{"formula": "ScHf3Mn8", "sg": "Cm", "xc": "r2SCAN", "states at the Fermi level per eV per atom of its element (Sc 3d)": 0.59, "states at the Fermi level per eV per atom of its element (Hf 5d)": 0.64, "states at the Fermi level per eV per atom of its element (Mn 3d)": 0.46}
{"formula": "Y2AgIn", "sg": "Fm-3m, no. 225", "xc": "r2SCAN", "states at the Fermi level per eV per atom of its element (Y 4d)": 0.99, "states at the Fermi level per eV per atom of its element (Ag 4d)": 0.062, "states at the Fermi level per eV per atom of its element (In 5s)": 0.009, "states at the Fermi level per eV per atom of its element (In 5p)": 0.11}
{"formula": "eta-carbide Mo6Co6C", "xc": "r2SCAN", "states at the Fermi level per eV per atom of its element (Mo 4d)": 0.59, "states at the Fermi level per eV per atom of its element (Co 3d)": 0.82, "states at the Fermi level per eV per atom of its element (C 2p)": 0.071}
{"formula": "Ca2MgPd3Ga4", "sg": "P-4m2, no. 115", "xc": "r2SCAN", "states at the Fermi level per eV per atom of its element (Ca 3d)": 0.44, "states at the Fermi level per eV per atom of its element (Pd 4d)": 0.25, "states at the Fermi level per eV per atom of its element (Ga 4s)": 0.059, "states at the Fermi level per eV per atom of its element (Ga 4p)": 0.70}
{"formula": "Hf3CoPd2Al3", "sg": "P-62m", "xc": "r2SCAN", "states at the Fermi level per eV per atom of its element (Hf 5d)": 0.75, "states at the Fermi level per eV per atom of its element (Co 3d)": 1.10, "states at the Fermi level per eV per atom of its element (Pd 4d)": 0.19, "states at the Fermi level per eV per atom of its element (Al 3p)": 0.52}
{"formula": "Sr3La3ScSe8", "sg": "R-3m, no. 166", "xc": "r2SCAN+rVV10", "states at the Fermi level per eV per atom of its element (Sr 4d)": 0.32, "states at the Fermi level per eV per atom of its element (La 5d)": 0.86, "states at the Fermi level per eV per atom of its element (La 4f)": 0.10, "states at the Fermi level per eV per atom of its element (Sc 3d)": 0.58, "states at the Fermi level per eV per atom of its element (Se 4p)": 0.042}
{"formula": "Ac4Ni3FeO12", "sg": "P-1, no. 2", "xc": "r2SCAN+U", "states at the Fermi level per eV per atom of its element (Ni 3d)": 0.14, "states at the Fermi level per eV per atom of its element (Fe 3d)": 0.17, "states at the Fermi level per eV per atom of its element (Ac 6d)": 0.002, "states at the Fermi level per eV per atom of its element (Ac 5f)": 0.004, "states at the Fermi level per eV per atom of its element (O 2p)": 0.14}
{"formula": "Ti2Fe2Ir2ZnAl", "sg": "P-4m2, no. 115", "xc": "r2SCAN", "states at the Fermi level per eV per atom of its element (Ti 3d)": 0.20, "states at the Fermi level per eV per atom of its element (Fe 3d)": 0.44, "states at the Fermi level per eV per atom of its element (Ir 5d)": 0.16, "states at the Fermi level per eV per atom of its element (Zn 3d)": 0.010, "states at the Fermi level per eV per atom of its element (Al 3p)": 0.10}
{"formula": "Sr3Ni4Zn2", "sg": "C2/m, no. 12", "xc": "r2SCAN", "states at the Fermi level per eV per atom of its element (Sr 4d)": 0.37, "states at the Fermi level per eV per atom of its element (Ni 3d)": 0.50, "states at the Fermi level per eV per atom of its element (Zn 3d)": 0.013}
{"formula": "ZrMn2GeC", "sg": "Cmcm, no. 63", "xc": "r2SCAN", "states at the Fermi level per eV per atom of its element (Zr 4d)": 0.47, "states at the Fermi level per eV per atom of its element (Mn 3d)": 0.59, "states at the Fermi level per eV per atom of its element (Ge 4s)": 0.012, "states at the Fermi level per eV per atom of its element (Ge 4p)": 0.15, "states at the Fermi level per eV per atom of its element (C 2p)": 0.14}
{"formula": "La2MgPd3As4", "sg": "P-4m2, no. 115", "xc": "r2SCAN", "states at the Fermi level per eV per atom of its element (La 5d)": 0.32, "states at the Fermi level per eV per atom of its element (La 4f)": 0.11, "states at the Fermi level per eV per atom of its element (Pd 4d)": 0.35, "states at the Fermi level per eV per atom of its element (As 4s)": 0.041, "states at the Fermi level per eV per atom of its element (As 4p)": 0.38}
{"formula": "LaFeC", "sg": "Fmmm", "xc": "r2SCAN+rVV10", "states at the Fermi level per eV per atom of its element (La 5d)": 0.41, "states at the Fermi level per eV per atom of its element (La 4f)": 0.045, "states at the Fermi level per eV per atom of its element (Fe 3d)": 0.47, "states at the Fermi level per eV per atom of its element (C 2p)": 0.057}
{"formula": "CaMn4Ge6", "sg": "I-42m, no. 121", "xc": "r2SCAN", "states at the Fermi level per eV per atom of its element (Ca 3d)": 0.17, "states at the Fermi level per eV per atom of its element (Mn 3d)": 0.51, "states at the Fermi level per eV per atom of its element (Ge 4s)": 0.022, "states at the Fermi level per eV per atom of its element (Ge 4p)": 0.17}
{"formula": "Mg3Ga4Al7", "sg": "C2/m, no. 12", "xc": "r2SCAN", "states at the Fermi level per eV per atom of its element (Ga 4s)": 0.068, "states at the Fermi level per eV per atom of its element (Ga 4p)": 0.27, "states at the Fermi level per eV per atom of its element (Al 3p)": 0.21}
{"formula": "CaYCu2Ga4", "sg": "Amm2, no. 38", "xc": "r2SCAN", "states at the Fermi level per eV per atom of its element (Ca 3d)": 0.25, "states at the Fermi level per eV per atom of its element (Y 4d)": 0.57, "states at the Fermi level per eV per atom of its element (Cu 3d)": 0.065, "states at the Fermi level per eV per atom of its element (Ga 4s)": 0.029, "states at the Fermi level per eV per atom of its element (Ga 4p)": 0.20}
{"formula": "Nb4MoMn5", "sg": "P4/mmm, no. 123", "xc": "r2SCAN", "states at the Fermi level per eV per atom of its element (Nb 4d)": 0.37, "states at the Fermi level per eV per atom of its element (Mo 4d)": 0.93, "states at the Fermi level per eV per atom of its element (Mn 3d)": 0.45}
{"formula": "Ta5Ga2Al", "sg": "I4/mcm, no. 140", "xc": "r2SCAN", "states at the Fermi level per eV per atom of its element (Ta 5d)": 0.68, "states at the Fermi level per eV per atom of its element (Ga 4s)": 0.019, "states at the Fermi level per eV per atom of its element (Ga 4p)": 0.11, "states at the Fermi level per eV per atom of its element (Al 3p)": 0.12}
{"formula": "Sc2Ti4Ge3C3", "sg": "C2/c, no. 15", "xc": "r2SCAN", "states at the Fermi level per eV per atom of its element (Sc 3d)": 0.42, "states at the Fermi level per eV per atom of its element (Ti 3d)": 0.66, "states at the Fermi level per eV per atom of its element (Ge 4s)": 0.015, "states at the Fermi level per eV per atom of its element (Ge 4p)": 0.17, "states at the Fermi level per eV per atom of its element (C 2p)": 0.042}
{"formula": "ZrPt3", "sg": "P63/mmc", "xc": "r2SCAN", "states at the Fermi level per eV per atom of its element (Zr 4d)": 0.083, "states at the Fermi level per eV per atom of its element (Pt 5d)": 0.13}
{"formula": "CaCu3Al2", "sg": "Cmcm, no. 63", "xc": "r2SCAN", "states at the Fermi level per eV per atom of its element (Ca 3d)": 0.43, "states at the Fermi level per eV per atom of its element (Cu 3d)": 0.084, "states at the Fermi level per eV per atom of its element (Al 3p)": 0.40}
{"formula": "Sc4SiS2", "sg": "Cmcm, no. 63", "xc": "r2SCAN", "states at the Fermi level per eV per atom of its element (Sc 3d)": 0.97, "states at the Fermi level per eV per atom of its element (Si 3p)": 0.10, "states at the Fermi level per eV per atom of its element (S 3p)": 0.056}
{"formula": "Cs4NaCr3Br12", "sg": "Im-3m, no. 229", "xc": "r2SCAN+U+rVV10", "states at the Fermi level per eV per atom of its element (Cr 3d)": 0.32, "states at the Fermi level per eV per atom of its element (Br 4p)": 0.039}
{"formula": "LaCu2As2O4Se2", "sg": "C2/m, no. 12", "xc": "r2SCAN", "states at the Fermi level per eV per atom of its element (Se 4p)": 0.70}
{"formula": "Y8SnBi5", "sg": "I-4, no. 82", "xc": "r2SCAN+rVV10", "states at the Fermi level per eV per atom of its element (Y 4d)": 0.60, "states at the Fermi level per eV per atom of its element (Sn 5s)": 0.005, "states at the Fermi level per eV per atom of its element (Sn 5p)": 0.15, "states at the Fermi level per eV per atom of its element (Bi 6s)": 0.004, "states at the Fermi level per eV per atom of its element (Bi 6p)": 0.11}
{"formula": "LaIrSn3", "sg": "Pmn21, no. 31", "xc": "r2SCAN", "states at the Fermi level per eV per atom of its element (La 5d)": 0.33, "states at the Fermi level per eV per atom of its element (La 4f)": 0.089, "states at the Fermi level per eV per atom of its element (Ir 5d)": 0.32, "states at the Fermi level per eV per atom of its element (Sn 5s)": 0.044, "states at the Fermi level per eV per atom of its element (Sn 5p)": 0.27}
{"formula": "Y2MgZn2", "sg": "P4/mbm, no. 127", "xc": "r2SCAN", "states at the Fermi level per eV per atom of its element (Y 4d)": 1.14, "states at the Fermi level per eV per atom of its element (Zn 3d)": 0.012}
{"formula": "CsCl-type ScAu", "xc": "r2SCAN", "states at the Fermi level per eV per atom of its element (Sc 3d)": 0.74, "states at the Fermi level per eV per atom of its element (Au 5d)": 0.090}
{"formula": "CrMnRu2", "sg": "Amm2, no. 38", "xc": "r2SCAN", "states at the Fermi level per eV per atom of its element (Cr 3d)": 0.47, "states at the Fermi level per eV per atom of its element (Mn 3d)": 0.38, "states at the Fermi level per eV per atom of its element (Ru 4d)": 0.74}
{"formula": "Ti2FeCo3", "sg": "P-3m1, no. 164", "xc": "r2SCAN", "states at the Fermi level per eV per atom of its element (Ti 3d)": 0.69, "states at the Fermi level per eV per atom of its element (Fe 3d)": 0.30, "states at the Fermi level per eV per atom of its element (Co 3d)": 0.18}
{"formula": "Sr2IrSi", "sg": "Amm2, no. 38", "xc": "r2SCAN", "states at the Fermi level per eV per atom of its element (Sr 4d)": 0.31, "states at the Fermi level per eV per atom of its element (Ir 5d)": 0.41, "states at the Fermi level per eV per atom of its element (Si 3p)": 0.43}
{"formula": "Mg6In5Sn", "sg": "Immm, no. 71", "xc": "r2SCAN", "states at the Fermi level per eV per atom of its element (In 5s)": 0.099, "states at the Fermi level per eV per atom of its element (In 5p)": 0.42, "states at the Fermi level per eV per atom of its element (Sn 5s)": 0.079, "states at the Fermi level per eV per atom of its element (Sn 5p)": 0.44}
{"formula": "Pd9Au2Sb", "sg": "P4/mmm, no. 123", "xc": "r2SCAN", "states at the Fermi level per eV per atom of its element (Pd 4d)": 0.85, "states at the Fermi level per eV per atom of its element (Au 5d)": 0.16, "states at the Fermi level per eV per atom of its element (Sb 5s)": 0.14, "states at the Fermi level per eV per atom of its element (Sb 5p)": 0.27}